Computed values

r2SCAN+rVV10 gives KInSe2 [R-3m, rhombohedral] a crystal density of 4.82 g/cm3 and an atomisation energy per atom of 3.31 eV per atom.
WC gives a sheet of SnPtS4 (on the lattice of SnPtSe4) a theoretical E_g^dir of 1.610 eV.
PBEsol gives face-centered cubic aluminum (+1.6% biaxial strain in the (111) plane) an electrical resistivity at 300 K of 2.5 μΩ cm. Experimentally, unstrained Al (fcc, Fm-3m) has a resistivity of 2.65 μΩ cm (300 K).
PBEsol gives antifluorite magnesium stannide [Fm-3m, cubic] (+1% biaxial strain in the (001) plane) a crystal density of 3.576 g/cm3, an average nearest-neighbor distance of 2.933 Å, a d_min(Mg–first shell) of 2.933 Å, a largest Mg–ligand distance in the first coordination shell of 2.933 Å and a lattice strain Δd/d_0 of the (001) planes of -0.762 %. Experimentally, unstrained Mg2Sn (antifluorite, Fm-3m) has a density of 3.53 g/cm³.
r2SCAN+U gives CsCrO2 [C2/m] a formation energy from the elements of -1.76 eV per atom.
r²SCAN predicts that α-NiS [P63/mmc] (at 15 GPa) has a basal-plane resistivity due to electron-phonon scattering at 300 K of 42.16 μΩ cm, a c-axis resistivity due to electron-phonon scattering at 300 K of 21.67 μΩ cm and a mean free path of electrons at 300 K of 3.867 nm.
r²SCAN predicts that Be15B2C7 [R3m, rhombohedral] has a magnetic moment of 0.00 μB/atom.
r²SCAN predicts that CoIr2Pd2 [P-3m1, trigonal] has a formation energy from the elements of 0.01 eV per atom.
r²SCAN gives FrUTaO6 [P21, monoclinic] (temperature: 300) a max. principal κ_L (300 K, BTE, r2SCAN) of 1.50 W/mK, a r2SCAN-BTE orientationally averaged lattice thermal conductivity at 300 K in the isotopically pure limit of 1.45 W/mK, a four-phonon (4ph) share of scattering among the phonons responsible for heat transport at 300 K from the Peierls–Boltzmann equation in r2SCAN of 11 %, a r2SCAN BTE mean free path Λ_50 at 50% thermal conductivity accumulation at 300 K of 4.6 nm, a lattice contribution to the thermal conductivity along a at 300 K (Boltzmann transport, r2SCAN functional) of 1.44 W/mK and a lattice contribution to the thermal conductivity along b at 300 K (Boltzmann transport, r2SCAN meta-GGA) of 1.50 W/mK.
r2SCAN+rVV10, from the optical spectrum gives Cs2BH4 [P3m1, trigonal] a Drude plasma frequency of 1.89 eV.
PBEsol predicts that ThPtIn [P-62m, hexagonal] has an electrical resistivity at 300 K of 46.2 μΩ cm.
r2SCAN, initial state alone gives La2NiGe2 [C2/m, monoclinic] (element: Ni) a mean initial-state E_B(Ni 2p3/2) of 852.53 eV and a maximum Ni 2p3/2 BE difference between sites (initial-state estimate) of 0.00 eV.